{"compound": "RuNiGeSi", "space_group": "Pm", "method": "MACE-MPA-0 (machine-learned potential)", "unit-cell volume [Å³]": 109.6, "number of formula units Z": 2, "volume per atom [Å³]": 13.71}
{"compound": "Cu3Mn4ThO12", "space_group": "No. 204", "method": "r²SCAN+U", "unit-cell volume (40 atoms) [Å³]": 399.2}
{"compound": "HfSn2O6", "space_group": "Cmmm", "method": "r²SCAN+rVV10", "unit-cell volume (36 atoms) [Å³]": 438.5}
{"compound": "SrMgP2O7", "space_group": "No. 14", "method": "r2SCAN", "unit-cell volume (44 atoms) [Å³]": 561.0}
{"compound": "In3Ga3TeSe5Cl6", "space_group": "P1", "method": "HSE06", "unit-cell volume (Z = 1) [Å³]": 571.0, "volume per atom [Å³]": 31.72}
{"compound": "Bi4GeTe7", "space_group": "No. 164", "method": "r2SCAN", "unit-cell volume (12 atoms) [Å³]": 417.1}
{"compound": "K2ZnO2", "space_group": "No. 139", "method": "LDA", "unit-cell volume [Å³]": 183.7, "number of atoms in the cell": 10}
{"compound": "B2 HfCo", "space_group": "Pm-3m", "method": "MACE-MPA-0 (a learned potential that was trained on PBE), at its own relaxed structure and not DFT's", "unit-cell volume [Å³]": 31.18, "number of atoms in the cell": 2}
{"compound": "PdNi2Zn", "space_group": "P4/mmm", "method": "PET-OMat-S (machine-learned potential)", "unit-cell volume (4 atoms) [Å³]": 50.51}
{"compound": "TiSiC2", "space_group": "No. 156", "method": "LDA", "unit-cell volume [Å³]": 44.97, "number of atoms in the cell": 4}
{"compound": "Na2Bi2SO3", "space_group": "No. 44", "method": "PBE+D3(BJ)", "unit-cell volume (16 atoms) [Å³]": 314.5}
{"compound": "fluorite-type PtAl2", "method": "MACE-MPA-0 (machine-learned potential)", "unit-cell volume [Å³]": 208.8, "number of formula units Z": 4, "volume per atom [Å³]": 17.40}
{"compound": "Fe4Ni", "space_group": "No. 69", "method": "r2SCAN", "unit-cell volume [Å³]": 230.4, "number of atoms in the cell": 20}
{"compound": "W3Ta2Mo7", "space_group": "No. 71", "method": "PET-OMAD-S (machine-learned potential)", "unit-cell volume [Å³]": 377.6, "number of formula units Z": 2}
{"compound": "Mg2HgO3", "space_group": "Immm", "method": "SevenNet-l3i5 (machine-learned potential)", "unit-cell volume (12 atoms) [Å³]": 140.2}
{"compound": "ScIn2GaN4", "space_group": "No. 25", "method": "MS-PBEl", "unit-cell volume [Å³]": 94.41, "number of formula units Z": 1}
{"compound": "ZrAgIn2", "space_group": "No. 123", "method": "HSE06", "unit-cell volume [Å³]": 83.25, "number of formula units Z": 1}
{"compound": "HfNbN2", "space_group": "No. 10", "method": "r2SCAN", "unit-cell volume (Z = 1) [Å³]": 44.46}
{"compound": "MnGa", "space_group": "No. 221", "method": "r2SCAN", "remark": "doubtful", "unit-cell volume [Å³]": 28.53, "number of atoms in the cell": 2}
{"compound": "Cs3RbPd2H8", "space_group": "No. 81", "method": "PBEsol", "unit-cell volume [Å³]": 315.2, "number of formula units Z": 1}
{"compound": "LiTlS", "space_group": "No. 129", "method": "r²SCAN+rVV10", "unit-cell volume [Å³]": 128.3, "number of formula units Z": 2, "volume per atom [Å³]": 21.38}
{"compound": "ScTeI", "space_group": "No. 59", "method": "r²SCAN+rVV10", "unit-cell volume [Å³]": 201.8, "number of formula units Z": 2}
{"compound": "MnNi6Ga5", "space_group": "Cmmm", "method": "r2SCAN", "unit-cell volume [Å³]": 287.3, "number of atoms in the cell": 24}
{"compound": "Hf2Zr2C3O", "space_group": "No. 166", "method": "HSE06", "unit-cell volume (hexagonal axes, Z = 3) [Å³]": 300.0}